First-principles data

[HSE06 + spin-orbit coupling] AgTaWO6 [R3, no. 146], electrons as charge carriers: Seebeck coefficient at 900 K (doping 1e+18 per cm³) = -774 μV/K, Seebeck coefficient at 900 K (doping 1e+19 per cm³) = -576 μV/K, Seebeck coefficient at 900 K (doping 1e+20 per cm³) = -378 μV/K, Seebeck coefficient at 900 K (doping 1e+21 per cm³) = -185 μV/K
[r2SCAN+U] MnVSbO6 [Pbcn, no. 60]: energy above hull = 0.0 meV/atom, density = 5.41 g/cm³, formation energy with spin-orbit coupling = -2.070 eV/atom
[DFT (r2SCAN)] filled skutterudite SrFe4Sb12: density = 7.50 g/cm³
[DFT (r2SCAN)] TiCuSb [I4/mmm, no. 139]: states at the Fermi level = 0.51 per eV per atom
[hybrid DFT (HSE06)] Ba3SrZn2W2O12 [R3m, no. 160], N(O), on the 9b lattice site at 0.17, 0.83, 0.08: transition level above valence band (+3/+2) = 1.15 eV, transition level below conduction band (+3/+2) = 3.33 eV
[DFT (PBEsol)] ZrRh2Li [P4/mmm]: lowest optical phonon at the zone centre (negative if imaginary) = 121.8 cm⁻¹
[DFT (r2SCAN)] IrSbAs [P21/c]: elastic constant (C46) = -27.8 GPa
[hybrid DFT (HSE06)] La2As4O9 [P-1, no. 2], V(O), Wyckoff position 2i (0.15, 0.6, 0.64) (remark: further charges may be stable): transition level above valence band (+2/0) = 2.27 eV, transition level below conduction band (+2/0) = 2.39 eV, transition level above valence band (0/-1) = 3.65 eV, transition level below conduction band (0/-1) = 1.01 eV, transition level above valence band (-1/-2) = 3.74 eV, transition level below conduction band (-1/-2) = 0.92 eV